crystal & symmetry & functional & remark & result \\
\hline
TiCuSiAs & P4/nmm & r2SCAN & - & magnetic moment per formula unit 0.00 μB \\
TlRuCrO6 & P312 & PBEsol & other calculations of this phase find no net moment & total spin moment 0.98 μB/formula unit \\
rhombohedral Co9Sn4Ge7 & #166 & r2SCAN & - & total magnetic moment 0.00 μB per formula unit \\
monoclinic Ni3SiAs5 & #10 & r2SCAN & - & magnetic moment 0.00 μB/formula unit \\
CsVF4 & P4/mmm & r2SCAN+U+rVV10 & - & total magnetic moment 0.00 μB per formula unit \\
β-titanium trichloride & #193 & r2SCAN+U & - & magnetic moment 0.00 μB per formula unit \\
cubic MgAl6SiC4O4 & #216 & r2SCAN & - & total magnetic moment 0.00 μB per formula unit \\
monoclinic Ni8Cu3 & #12 & HSE06 & another spin order may be lower & magnetic moment per formula unit 6.53 μB \\
La2ON & R-3m & r2SCAN & - & net magnetic moment 0.00 μB per formula unit \\
Ta2Fe3Ni & R-3m & LDA & another spin order may be lower & net moment per formula unit 2.93 μB \\
orthorhombic Sr2Ni & #62 & r2SCAN+rVV10 & the magnetic order is undecided & magnetic moment 0.00 μB/formula unit \\
hexagonal BaZnOS (barium zinc oxysulfide) & #186 & r2SCAN & - & magnetic moment 0.00 μB per formula unit \\
orthorhombic YIrSn & #62 & r2SCAN & - & magnetic moment 0.00 μB per formula unit \\
tetragonal FePt2In & #123 & SOGGA & not the ground state & magnetic moment 3.30 μB/formula unit \\
trigonal Sr2IrI2 & #164 & rev-vdW-DF2 & the magnetic order is undecided & magnetic moment per formula unit 1.0 μB \\
MgCoTe2 & P-4m2 & r2SCAN & not the ground state; doubtful & total magnetic moment per formula unit 2.81 μB \\
cryolite-type sodium hexafluoroferrate & - & r2SCAN+U & - & total magnetic moment 0.00 μB per formula unit \\
monoclinic Ni2ZnB & #12 & r2SCAN & - & magnetic moment 0.00 μB per formula unit \\
hexagonal CaB2 (calcium diboride) & #191 & r2SCAN & - & total magnetic moment per formula unit 0.00 μB \\
tetragonal Ti3In2 & #83 & r2SCAN & - & total magnetic moment 0.00 μB per formula unit \\
Eu4IrCd & F-43m & PBE+U & another spin order may be lower & magnetic moment per formula unit 28.95 μB \\
hexagonal Ca6MgCu5PbP5 & #189 & r2SCANh & - & net magnetic moment per f.u. 0.00 μ_B \\
tetragonal FePt3Zn2 & #123 & r2SCAN & - & magnetic moment 3.81 μB per formula unit \\
tetragonal LiAl2AsS2 & #119 & r2SCAN+rVV10 & - & magnetic moment 0.00 μB per formula unit \\